Simulation summary

Crystal, Space group, Case, Functional, 3rd-order/2nd-order force ratio in percent for thermal displacements with classical statistics, % of heat-carrying phonon scattering from 4ph processes, Percentage contribution of tunneling to thermal conductivity
BaCu2Te2, Pnma, at 300 K, r2SCAN+rVV10, 25, 32, 39